Computed values

We ran r2SCAN+U+rVV10 on triclinic Cs4FeO3 (space group P-1) (at 300 K) and found that its cubic force at classical thermal amplitudes (% of harmonic) is 28, its 100 × τ_4ph⁻¹/τ_total⁻¹ for heat-carrying modes is 20 and its 100 × κC/(κP + κC) is 35.
We ran r2SCAN on rhombohedral Zr3O (space group R32) (at 300 K) and found that its cubic force at classical thermal amplitudes (% of harmonic) is 14, its 100 × τ_4ph⁻¹/τ_total⁻¹ for heat-carrying modes is 3 and its 100 × κC/(κP + κC) is 2.
When cubic BaSnO3 (space group Pm-3m) (at 600 K) is calculated with r2SCAN, the cubic force at classical thermal amplitudes (% of harmonic) is 21, the 100 × τ_4ph⁻¹/τ_total⁻¹ for heat-carrying modes is 19 and the 100 × κC/(κP + κC) is 10.
We ran r2SCAN on pseudobrookite-type Sc2TiO5 (at 600 K) and found that its cubic force at classical thermal amplitudes (% of harmonic) is 19, its 100 × τ_4ph⁻¹/τ_total⁻¹ for heat-carrying modes is 14 and its 100 × κC/(κP + κC) is 21.
When rhombohedral Mg2InTaO6 (space group R3) (at 300 K) is calculated with r2SCAN, the cubic force at classical thermal amplitudes (% of harmonic) is 15, the 100 × τ_4ph⁻¹/τ_total⁻¹ for heat-carrying modes is 4 and the 100 × κC/(κP + κC) is 4.
We ran r2SCAN on monoclinic SrGa4O7 (space group C2/c) (at 600 K) and found that its cubic force at classical thermal amplitudes (% of harmonic) is 23, its 100 × τ_4ph⁻¹/τ_total⁻¹ for heat-carrying modes is 21 and its 100 × κC/(κP + κC) is 23.
We ran r2SCAN on trigonal MgRu2O6 (space group P321) (at 600 K) and found that its cubic force at classical thermal amplitudes (% of harmonic) is 21, its 100 × τ_4ph⁻¹/τ_total⁻¹ for heat-carrying modes is 3 and its 100 × κC/(κP + κC) is 13.
When defect chalcopyrite ZnAl2Te4 (at 300 K) is calculated with r2SCAN+rVV10, the cubic force at classical thermal amplitudes (% of harmonic) is 18, the 100 × τ_4ph⁻¹/τ_total⁻¹ for heat-carrying modes is 8 and the 100 × κC/(κP + κC) is 1.